Computed values

| Compound | Symmetry | Case | Functional | Remark | Highest Γ-point phonon frequency [cm⁻¹] |
|---|---|---|---|---|---|
| C<sub>4</sub>H<sub>2</sub>N<sub>2</sub>O<sub>4</sub> | P2<sub>1</sub>/c | P = 6 GPa | r2SCAN+D3(BJ) | without LO-TO splitting | 3197 |
| Au<sub>4</sub>CaSb<sub>2</sub> | R-3m | - | PBEsol | without LO-TO splitting | 164 |
| MgZn<sub>2</sub>F<sub>6</sub> | P-31m | - | r2SCAN | without LO-TO splitting | 481 |
| C6H15NO8 | P21 | - | r2SCAN+rVV10 | without LO-TO splitting | 3425 |
| VF3·2H2O | P21/c | - | r2SCAN+U+rVV10 | without LO-TO splitting | 3488 |
| V<sub>3</sub>Ta<sub>2</sub>TiC<sub>6</sub> | P4mm | - | SevenNet-0 (machine-learned potential) | without LO-TO splitting | 641 |
| La<sub>3</sub>In<sub>2</sub>Ga | P-3m1 | ε_[11-20] = -0.75%, uniaxial | PBEsol | without LO-TO splitting | 145 |
| KMgPO4·6H2O | Pmn21 | - | r2SCAN+rVV10 | has imaginary modes; without LO-TO splitting | 3514 |
| CaAgP | Pnma | - | r2SCAN | without LO-TO splitting | 269 |
| 211 MAX phase Ta<sub>2</sub>AlC | - | - | PBEsol | without LO-TO splitting | 682 |
| Sc<sub>4</sub>Cu<sub>3</sub> | R-3m | - | PBEsol | without LO-TO splitting | 240 |
| Ti<sub>2</sub>HgCl<sub>4</sub> | C2/m | - | r2SCAN+D3(BJ) | without LO-TO splitting | 403 |
| Zr<sub>3</sub>P<sub>4</sub> | R-3m | - | PBEsol | without LO-TO splitting | 397 |
| B2 PdAl | Pm-3m | (001) plane strained biaxially by +2.4% | EAM (force field) | without LO-TO splitting | 245 |
| ZnRuGa | Pmmm | - | PBEsol | without LO-TO splitting | 305 |
| ZnHg<sub>4</sub>SSe<sub>4</sub> | Imm2 | cell parameters taken from ZnCd<sub>4</sub>SSe<sub>4</sub> | PET-MAD-S 1.6 (machine-learned potential) | without LO-TO splitting | 257 |
| TiAgAl<sub>5</sub> | P4/mmm | - | EAM (force field) | without LO-TO splitting | 289 |
| NiPdAu<sub>2</sub>In<sub>8</sub> | I4/mmm | - | MACE-MPA-0 (machine-learned potential) | without LO-TO splitting | 154 |
| MgSnN<sub>2</sub> (magnesium tin nitride) | R-3m | - | HSE06 | without LO-TO splitting | 626 |
| TaIrAl | Imma | - | HSE06 | without LO-TO splitting | 544 |
| In<sub>3</sub>GaAs<sub>3</sub>Bi | Cm | - | PET-MAD-S 1.6+D3(BJ) (machine-learned potential) | without LO-TO splitting | 228 |
| YLuV<sub>2</sub>O<sub>8</sub> | I-4 | cell parameters taken from LuInV<sub>2</sub>O<sub>8</sub> | PBEsol | without LO-TO splitting | 848 |
| HgCd3S2Se2 | R3m | - | PET-OMAD-S (machine-learned potential) | without LO-TO splitting | 280 |
| BaSn<sub>3</sub> | P6<sub>3</sub>/mmc | - | r2SCAN | without LO-TO splitting | 132 |